Simulation summary

formula  space group  method  result
cubic Pb₄Se₃S  Pm-3m  DFT-PBEsol  cell volume V (8 atoms) 221.2 Å³
type-I clathrate Ge₁₉Sb₄I₄  -  r2SCAN+rVV10  cell volume V (54 atoms) 1299 Å³; volume per atom 24.05 Å³
tetragonal Ta₂W₂Co₂PbSn  I4/mmm  DFT-r2SCAN  cell volume V (Z = 4) 575.0 Å³
hexagonal CsRbTe₂  P-62m  DFT-r2SCAN  cell volume V (12 atoms) 620.5 Å³